Crystal & Space group & Functional & Cohesive energy from auxiliary-field quantum Monte Carlo [eV atom⁻¹] & Fraction of the cohesive energy due to electron correlation [%] & expt. \\
\hline
SrH(OH) & P2$_{1}$/m & AFQMC on cohesion (with the RPA's size correction) & 3.75 & 29 & - \\
rock-salt MgS & Fm-3m & AFQMC on cohesion (with the RPA's size correction) & 4.02 & 31 & cohesive energy = 739 kJ/mol (heats of formation) \\
CdIn2GeN4 & I-42m & AFQMC on cohesion (with the RPA's size correction) & 3.815 & 57 & - \\